{"compound": "PuZnPd", "space_group": "Imma", "method": "r2SCAN", "remark": "another spin order may be lower", "magnetic moment [μB/formula unit]": 5.89}
{"compound": "Fe9Se8", "space_group": "Fm-3m", "method": "PBEsol", "remark": "doubtful; another spin order may be lower", "total magnetic moment [μB per formula unit]": 14.03}
{"compound": "Co5Si3", "space_group": "P63/mcm", "method": "r2SCAN", "magnetic moment [μB/formula unit]": 4.71}
{"compound": "Ta2CrRe", "space_group": "Fm-3m", "method": "r2SCAN", "remark": "the magnetic order is undecided", "magnetic moment per formula unit [μB]": 0.74}
{"compound": "hexagonal Ni2P", "method": "r2SCAN", "total magnetic moment per formula unit [μB]": 0.00}
{"compound": "BeGaAlO4", "space_group": "Pnma", "method": "PBEsol", "magnetic moment [μB per formula unit]": 0.00}
{"compound": "LiYNiSi", "space_group": "F-43m", "method": "r2SCAN", "magnetic moment per formula unit [μB]": 0.00}
{"compound": "CsInSn3Se2S6", "space_group": "P-3m1", "method": "r2SCAN+rVV10", "total magnetic moment [μB per formula unit]": 0.00}
{"compound": "MnRhGe", "space_group": "P63/mmc", "method": "r2SCAN", "M_tot per f.u. [μ_B]": 4.0}
{"compound": "Ag3Fe4O8", "space_group": "C2/m", "method": "r2SCAN+U", "remark": "the magnetic order is undecided", "total magnetic moment [μB per formula unit]": 0.90}
{"compound": "TaMn4Cu27", "space_group": "R3m", "method": "r2SCAN", "remark": "the magnetic order is undecided", "magnetic moment per formula unit [μB]": 0.78}
{"compound": "TlReO4", "space_group": "Cmc21", "method": "r2SCAN", "magnetic moment per formula unit [μB]": 0.00}
{"compound": "CsNaNpCl6", "space_group": "P-31c", "method": "r2SCAN+rVV10", "magnetic moment [μB/formula unit]": 3.00}
{"compound": "V2TiReS8", "space_group": "Pmm2", "method": "r2SCAN+D3(BJ)", "remark": "another spin order may be lower", "total magnetization [μB per formula unit]": 1.15}
{"compound": "K2FeGe3Se8", "space_group": "P21", "method": "r2SCAN+rVV10", "remark": "in its own antiferromagnetic order", "M_tot per f.u. [μ_B]": 0.00}
{"compound": "Co3PdPt2", "space_group": "Amm2", "method": "HSE06", "remark": "another spin order may be lower", "magnetic moment [μB/formula unit]": 7.51}
{"compound": "Ca2MgIrO6", "space_group": "C2/m", "method": "r2SCAN", "net moment [μB/formula unit]": 0.00}
{"compound": "Ti3Ta5", "space_group": "P-4m2", "method": "r2SCAN", "total spin moment [μB/formula unit]": 0.00}
{"compound": "CeIrAl4Ge2", "space_group": "P4/mmm", "method": "PBEsol", "remark": "another spin order may be lower", "net moment per formula unit [μB]": 0.57}
{"compound": "SrCoPuO5", "space_group": "C2/c", "method": "r2SCAN+U", "total magnetization [μB per formula unit]": 5.00}
{"compound": "Fe2Al3", "space_group": "I4/mmm", "method": "WC", "net moment per formula unit [μB]": 0.14}
{"compound": "L21 Co2MnSi", "method": "revPBE+D3", "net magnetic moment [μB/formula unit]": 5.0}
{"compound": "ε-Cu3Sb", "space_group": "Pmmn", "method": "r2SCAN", "magnetic moment per formula unit [μB]": 0.00}
{"compound": "KSnH3", "space_group": "Cm", "method": "r2SCAN+rVV10", "magnetic moment per formula unit [μB]": 0.00}